With r2SCAN, we obtain for Y3RuO7 (yttrium ruthenium oxide) (Amm2) a phonon entropy at 50 K of 15 J/(mol K), a phonon entropy at 100 K of 55 J/(mol K), a phonon entropy at 200 K of 146 J/(mol K), a phonon entropy at 298 K of 224 J/(mol K), a phonon entropy at 600 K of 392 J/(mol K) and a phonon entropy at 1000 K of 526 J/(mol K).
Calculations on the Np-Mg-Pd compound NpMgPd6 (P4/mmm) with r2SCAN yield a ΔE_hull of 0.0 meV/atom, a cohesive energy per atom of 4.45 eV/atom, a N(EF) of 0.46 per eV per atom, a Sommerfeld parameter γ from the bare DOS at EF of 8.64 mJ/(mol K²), a D_calc of 11.41 g/cc and a DFT+SOC formation energy of -0.617 eV/atom.
Calculations on ordered Hf0.5Ti0.5N (I4_1/amd) with r2SCAN yield a Cv (T = 50 K) of 5.4 J/(mol K), a Cv (T = 100 K) of 16.2 J/(mol K), a Cv (T = 200 K) of 30.6 J/(mol K), a Cv (T = 298 K) of 38.6 J/(mol K), a Cv (T = 600 K) of 46.4 J/(mol K) and a Cv (T = 1000 K) of 48.6 J/(mol K).
With PET-MAD, harmonic, at constant volume, on a structure that the potential relaxed and DFT didn't, we obtain for BaZnTi2N4 (barium zinc titanium nitride) (Pc) a MLIP harmonic CV(298 K) of 152.8 J/(mol K).
Calculations on LaIr2Si4 (lanthanum iridium silicide) (Pnma) with r2SCAN yield a ΔE_hull of 105 meV/atom, a cohesive energy per atom of 6.03 eV/atom, a N(EF) of 0.20 per eV per atom, a Sommerfeld parameter γ from the bare DOS at EF of 3.36 mJ/(mol K²), a D_calc of 9.11 g/cc and a DFT+SOC formation energy of -0.762 eV/atom.
Calculations on NbTaW2Si2 (niobium tantalum tungsten silicide) (Fmm2) (on the lattice of HfTaW2Si2) with PBEsol+DMFT yield a γ of 12.720 mJ/(mol K²).
Calculations on α-PtTi with PBEsol+DMFT yield a γ of 5.730 mJ/(mol K²).
Calculations on the Hf-Ru-Al compound Hf3Ru4Al (Pmmm) with r2SCAN yield a ΔE_hull of 9 meV/atom, a cohesive energy per atom of 6.82 eV/atom, a N(EF) of 0.26 per eV per atom, a Sommerfeld parameter γ from the bare DOS at EF of 4.96 mJ/(mol K²), a D_calc of 12.55 g/cc and a DFT+SOC formation energy of -0.848 eV/atom.